Task: estimate the HSE06 + spin-orbit coupling result for holes in scheelite-type ScVO4 (I41/a).
Answer: thermoelectric power (TEP) at 900 K with doping of 1e+18 per cubic centimetre 851 μV/K, thermoelectric power (TEP) at 900 K with doping of 1e+19 per cubic centimetre 653 μV/K, thermoelectric power (TEP) at 900 K with doping of 1e+20 per cubic centimetre 455 μV/K and thermoelectric power (TEP) at 900 K with doping of 1e+21 per cubic centimetre 257 μV/K